Formula, Symmetry, Theory, Result
tetragonal hafnium oxide (HfO2), #137, DFT (r2SCAN), cell volume (Z = 2) 66.54 Å³
orthorhombic Au6Pd2Sn3Sb, #25, DFT (PBEsol), unit cell volume (Z = 1) 259.8 Å³
tetragonal CaNiAgGe, #129, PET-OMat-S (machine-learned potential), unit cell volume (8 atoms) 161.2 Å³
orthorhombic Ni2ZnP2O8, #70, PBE+U, unit-cell volume 1189 Å³; number of atoms in the cell 104; volume per atom 11.43 Å³